Task: estimate the r2SCAN+D3(BJ) result for a two-dimensional structure of monoclinic Hf2S7Se3Zr3 [Cm, no. 8] (1 layer).
Answer: energy of cleavage 0.33 J/m²